DFT results

IrW3 (#223) | r2SCAN | unit cell volume (8 atoms): 124.2 Å³
NbGe2 (#139) | PBEsol | unit cell volume (Z = 2): 95.62 Å³